Computed values

When RhAuZn2 (space group P4/mmm) is calculated with r2SCAN, the worst-axis ρ0λ is 18.9 ×10⁻¹⁶ Ω m².

When Ca3Rh6P5 (space group Pmmn) is calculated with r2SCAN, the worst-axis ρ0λ is 42.8 ×10⁻¹⁶ Ω m².

When CaSc2In9 (space group P4/mmm) is calculated with r2SCAN, the worst-axis ρ0λ is 13.1 ×10⁻¹⁶ Ω m².

When TiCd (space group P4/nmm) is calculated with r2SCAN, the worst-axis ρ0λ is 20.6 ×10⁻¹⁶ Ω m².